Simulation summary

Compound & Space group & Theory & Hyperbolic window width [eV] & Average interband ε₂ between 800 and 2500 nm \\
\hline
Ti$_6$Sb$_2$N & P-3m1 & r²SCAN & 0.00 & 40 \\
Sc$_6$Pt$_2$In & Immm & r²SCAN & 0.00 & 37 \\
Dy2CuGe6 & Amm2 & r²SCAN & 0.00 & 51 \\
Ba$_2$AgAu & P2$_1$/m & r²SCAN & 0.00 & 29 \\
YPd$_2$Zn$_5$ & Immm & r²SCAN & 0.00 & 55 \\
La6As2P3Te & C2/m & r²SCAN+rVV10 & 0.00 & 1.1 \\
Y$_2$CuGa$_3$ & Fmmm & r²SCAN & 0.00 & 23 \\
NiPd$_3$Se$_8$ & C2/m & r²SCAN+rVV10 & 0.00 & 44 \\